Simulation summary

formula; space group; case; functional; result; experiment
jadeite (NaAlSi2O6); -; at 300 kelvin; r2SCAN; "κL 8.8 W/m-K; κ_lat without phonon-isotope scattering 8.8 W/m-K; polycrystalline lattice thermal conductivity (100 nm grain size) 6.2 W/m-K; lattice component of thermal diffusivity 3.3 mm²/s; CV 2.64 MJ/(m³ K); specific-heat-weighted anharmonic phonon linewidth in percent of frequency 1.4"; thermal conductivity 4.6 W/(m K) (jadeite, 298 K, natural)
LiSrAlF6; P-31c; at 300 K; r2SCAN; "κL 2.4 W/m-K; κ_lat without phonon-isotope scattering 2.4 W/m-K; polycrystalline lattice thermal conductivity (100 nm grain size) 2.0 W/m-K; lattice component of thermal diffusivity 0.90 mm²/s; CV 2.65 MJ/(m³ K); specific-heat-weighted anharmonic phonon linewidth in percent of frequency 6.0"; thermal conductivity 3.3 W/(m K) (trigonal, 300 K)
Ba2Y3Si2O8F5; Pba2, No. 32; at 600 kelvin; r2SCAN; "κL 1.1 W/m-K; κ_lat without phonon-isotope scattering 1.1 W/m-K; polycrystalline lattice thermal conductivity (100 nm grain size) 1.1 W/m-K; lattice component of thermal diffusivity 0.42 mm²/s; CV 2.67 MJ/(m³ K); specific-heat-weighted anharmonic phonon linewidth in percent of frequency 6.5"; -
Ni2O(SO4); C2/m, No. 12; at 300 kelvin; r2SCAN+U; "lattice thermal conductivity κL in the a direction 1.8 W/m-K; c-axis phonon thermal conductivity kph 1.2 W/m-K"; -
BiTeO4; C2; at 600 K; r2SCAN; "κL 0.93 W/m-K; κ_lat without phonon-isotope scattering 0.93 W/m-K; polycrystalline lattice thermal conductivity (100 nm grain size) 0.92 W/m-K; lattice component of thermal diffusivity 0.34 mm²/s; CV 2.77 MJ/(m³ K); specific-heat-weighted anharmonic phonon linewidth in percent of frequency 7.8"; -
AgMg2InS4; I-42m, No. 121; at 300 kelvin; r2SCAN; "lattice thermal conductivity κL in the a direction 3.5 W/m-K; κph ∥ b 3.5 W/m-K; c-axis phonon thermal conductivity kph 2.3 W/m-K"; -
Ba2Bi2O2S3; C2/m; at 300 K; r2SCAN+rVV10; "κL 1.9 W/m-K; κ_lat without phonon-isotope scattering 1.9 W/m-K; polycrystalline lattice thermal conductivity (100 nm grain size) 1.5 W/m-K; lattice component of thermal diffusivity 1.2 mm²/s; CV 1.56 MJ/(m³ K); specific-heat-weighted anharmonic phonon linewidth in percent of frequency 3.7"; -
MnFe(PO4)2; Pmn21, No. 31; at 300 kelvin; r2SCAN+U; "κL 4.5 W/m-K; κ_lat without phonon-isotope scattering 4.5 W/m-K; polycrystalline lattice thermal conductivity (100 nm grain size) 3.3 W/m-K; lattice component of thermal diffusivity 1.9 mm²/s; CV 2.34 MJ/(m³ K); specific-heat-weighted anharmonic phonon linewidth in percent of frequency 2.2"; -